PBE+U run on KCoSn3O8 (space group Cm) finished: cell volume V = 342.7 Å³, number of formula units Z = 2
r2SCAN+U run on FeZr3F15 (space group R-3c) finished: conventional cell volume (hexagonal axes, 114 atoms) = 1368 Å³
r2SCAN+rVV10 run on triclinic Al4In4NiMgF30 (space group P-1) finished: conventional cell volume = 481.6 Å³, number of atoms in the cell = 40, volume per atom = 12.04 Å³
HSE06+D3(BJ) run on hexagonal GaInSSe (space group P63mc) finished: unit-cell volume (8 atoms) = 194.8 Å³